Formula & Symmetry & System & Functional & Remark & Result \\
\hline
Sr$_4$AlNbO$_8$ & P2$_1$/c & - & DFT (r2SCAN) & - & bulk modulus 97.7 GPa \\
Ti$_{0.5}$Mg$_{0.5}$B$_2$ & P6/mmm & random solid solution & DFT (r2SCAN) & - & cell volume per atom 9 Å3/atom \\
CsLa$_2$CuSe$_4$ & Cmcm & - & r²SCAN+rVV10 & - & valence-band separation E$_{v1}$ − E$_{v2}$ 0.00 eV \\
La$_6$AuSn$_2$ & P-62m & - & DFT (r2SCAN) & - & ρ × λ (worst axis) 53.8 ×10⁻¹⁶ Ω m²; spin polarisation of the current 70 % \\
Li2Mn2Cl7 & C2/m & - & r²SCAN+U+rVV10 & - & electron effective mass along a direction 12° from [10−1] 0.69 m0; b-axis electron effective mass 1.6 m0; electron effective mass along a direction 2° from [101] 2.9 m0 \\
wurtzite GaN & - & Fe-Ga pair (Fe$_\text{Ga}$–Ga$_\text{i}$) & DFT (r2SCAN) & Fe_Ga–Ga_i(+2) has rearranged away from the named sites & pairing energy ((Fe$_\text{Ga}$-Ga$_\text{i}$)[2+] from Fe$_\text{Ga}$[0] + Ga$_\text{i}$[2+], positive means attraction) 3.00 eV \\
KSrGeNbO$_6$ & F-43m & - & DFT (r2SCAN) & - & net magnetization 0.0 μ_B/atom \\
Mg$_6$Zn$_4$Se$_2$TeS$_7$ & Pm & - & PET-OMat-S (machine-learned potential) & - & formation energy from the elements -1.0 eV per atom \\
A15 Mo3Sn & Pm-3n & - & DFT (r2SCAN) & - & avg. on-site spring constant k of Mo 202 N/m; avg. on-site spring constant k of Sn 237 N/m \\
zinc-blende InP & F-43m & N on P's site next to O on P's site & hybrid DFT (HSE06) & shallow levels aren't counted & highest stable q 1 e; minimum stable charge -1 e \\
In$_3$GaAl$_2$Sb$_6$ & P2 & substitutional Ge on the In site (GeIn) (site 1 of 2), 1 out of 6 & PET-OMat-S (machine-learned potential) & - & substitution energy 0.7 eV \\
ZnRu2O6 & P42/mnm & - & DFT (r2SCAN) & - & bulk modulus 211 GPa \\
BaBiZnF7 & P21/c & - & DFT (r2SCAN) & - & abs(C$_Q$) for Bi 98.1 MHz; maximum bismuth nuclear quadrupole resonance (NQR) frequency 15.9 MHz; Zn-site V$_{zz}$ -5.38 ×10²¹ V/m²; EFG asymmetry parameter η at the Zn site 0.59; abs(C$_Q$) for Zn 15.9 MHz; maximum zinc nuclear quadrupole resonance (NQR) frequency 4.49 MHz \\
Mn$_{16}$SnGe & C2/m & - & DFT (PBEsol) & - & cell volume per atom 11 Å3/atom \\
CdZnSi2Sb4 & I-4 & - & DFT (PBEsol) & - & electron effective mass 0.03 m0 \\
ZrCl & P-3m1 & - & r²SCAN+rVV10 & - & plasma energy ħω_p 2.27 eV; square root of the mean-square Fermi velocity 3.53 ×10⁵ m/s; ρλ 34.3 ×10⁻¹⁶ Ω m²; min. plasma freq. 0.15 eV; Drude plasma energy (maximum over directions) 2.78 eV; resistivity × MFP along the best axis 22.9 ×10⁻¹⁶ Ω m² \\